DFT results

[r2SCAN+rVV10] UPb2Li3Se6 [C2/m]: U-site μ_spin magnitude (incl. SOC) = 1.23 Bohr magnetons
[r2SCAN+U] NpIn2LiBr6 [P21/c]: Np-site μ_spin magnitude (incl. SOC) = 3.65 Bohr magnetons, net μ_spin (SOC) = 3.88 μB per formula unit
[r2SCAN meta-GGA] RuPuB4 [Pbam]: Pu-site μ_spin magnitude (incl. SOC) = 4.03 Bohr magnetons
[r2SCAN meta-GGA] PuPtK2O6 [Fm-3m]: Pu-site μ_spin magnitude (incl. SOC) = 0.00 Bohr magnetons, net μ_spin (SOC) = 0.00 μB per formula unit
[r2SCAN meta-GGA] Ir2YBa3O9 [P-3m1]: Ir-site μ_spin magnitude (incl. SOC) = 0.56 Bohr magnetons, net μ_spin (SOC) = 2.58 μB per formula unit
[r2SCAN+rVV10] UInI6 [C2/m]: U-site μ_spin magnitude (incl. SOC) = 2.43 Bohr magnetons, net μ_spin (SOC) = 2.84 μB per formula unit
[r2SCAN+U] FeTeO3F [P21/c]: Fe-site μ_spin magnitude (incl. SOC) = 3.99 Bohr magnetons
[r2SCAN meta-GGA] FeMnSb [Pnma]: Fe-site μ_spin magnitude (incl. SOC) = 2.56 Bohr magnetons, net μ_spin (SOC) = 4.01 μB per formula unit
[r2SCAN+U] NpTl2CsCl6 [P21/c]: Np-site μ_spin magnitude (incl. SOC) = 3.58 Bohr magnetons, net μ_spin (SOC) = 3.88 μB per formula unit
[r2SCAN meta-GGA] Sc3CoPt [P-1]: Co-site μ_spin magnitude (incl. SOC) = 0.94 Bohr magnetons
[r2SCAN+U] WLaSr2O6 [C2/m]: W-site μ_spin magnitude (incl. SOC) = 0.42 Bohr magnetons
[r2SCAN meta-GGA] Pt6FeTa [P4/mmm]: Fe-site μ_spin magnitude (incl. SOC) = 3.57 Bohr magnetons
[r2SCAN meta-GGA] ZnPt9Cr2 [P4/mmm]: Cr-site μ_spin magnitude (incl. SOC) = 3.10 Bohr magnetons
[r2SCAN meta-GGA] NbPtGe [P-62m]: Nb-site μ_spin magnitude (incl. SOC) = 0.48 Bohr magnetons
[r2SCAN meta-GGA] Hf6Zr2Mn [P-62m]: Mn-site μ_spin magnitude (incl. SOC) = 3.72 Bohr magnetons
[r2SCAN+U] PbCo2F8 [I-42m]: Co-site μ_spin magnitude (incl. SOC) = 3.09 Bohr magnetons